Simulation summary

r²SCAN+rVV10 predicts that TlScSe2 [R-3m] has an electron mass (in the ab plane) of 0.78 m_e and an electron mass (along c) of 7.1 m_e.
r²SCAN+rVV10 gives KCuCdS2 (potassium copper cadmium sulfide) [P2/c] an electron mass (at 8° from the normal to the bc plane) of 0.36 m_e, an electron mass (at 8° from c) of 0.45 m_e and an electron mass (along b) of 0.98 m_e.
r²SCAN+rVV10 predicts that Ca2PCl [C2/c] has an electron mass (at 11° from the normal to the ab plane) of 0.44 m_e, an electron mass (along b) of 0.48 m_e and an electron mass (at 11° from a) of 0.51 m_e.
r²SCAN+rVV10 predicts that Eu2IBr3 [P63mc] has an electron mass (in the ab plane) of 0.56 m_e and an electron mass (along c) of 1.6 m_e.